RbSrGeCl5 (space group No. 15) / r²SCAN+rVV10 / conventional cell volume: 1032 Å³ / number of atoms in the cell: 32
Rh3In2S2 (space group R-3m) / DFT (r2SCAN) / conventional cell volume (hexagonal axes, 21 atoms): 374.1 Å³ / volume per atom: 17.81 Å³